Compound & Symmetry & Functional & Result \\
\hline
rock-salt gallium(III) nitride & Fm-3m, #225 & r2SCAN meta-GGA & volume of the conventional unit cell 75.36 Å³; number of atoms in the cell 8 \\
Cs2Al2As2S & C2/m, #12 & PBEsol+D3(BJ) & cell volume V 382.2 Å³; number of formula units Z 2 \\
VPd6Cu2 & C2/m, #12 & SevenNet-l3i5 (machine-learned potential) & unit cell volume (Z = 2) 259.7 Å³; volume per atom 14.43 Å³ \\
Ga2AsN & P-4m2, #115 & r2SCAN meta-GGA & unit cell volume 65.97 Å³; number of formula units Z 1 \\